Calculated properties

Formula & Symmetry & Theory & Result \\
\hline
BaAgInBi2 & I-4m2 & r2SCAN+rVV10 & unscreened plasma frequency 1.48 eV; √⟨v_F²⟩ 5.69 ×10⁵ m/s; electrical resistivity times electron MFP 138 ×10⁻¹⁶ Ω m²; smallest principal plasma frequency 1.13 eV; largest principal plasma frequency 2.00 eV; resistivity × MFP along the best axis 84.7 ×10⁻¹⁶ Ω m² \\
tetragonal YPtCuGa$_{2}$ & P4/nmm, tetragonal & r2SCAN & unscreened plasma frequency 5.38 eV; √⟨v_F²⟩ 6.04 ×10⁵ m/s; electrical resistivity times electron MFP 11.0 ×10⁻¹⁶ Ω m²; smallest principal plasma frequency 4.07 eV; largest principal plasma frequency 5.94 eV; resistivity × MFP along the best axis 9.18 ×10⁻¹⁶ Ω m² \\
cubic ScGe$_{3}$ & Pm-3m, cubic & r2SCAN & unscreened plasma frequency 8.58 eV; √⟨v_F²⟩ 10.0 ×10⁵ m/s; electrical resistivity times electron MFP 7.16 ×10⁻¹⁶ Ω m² \\
rhombohedral Ag$_{6}$TeF$_{12}$ & R-3, rhombohedral & r2SCAN & unscreened plasma frequency 0.73 eV; √⟨v_F²⟩ 0.92 ×10⁵ m/s; electrical resistivity times electron MFP 93.7 ×10⁻¹⁶ Ω m²; spin polarisation of the current -100 % \\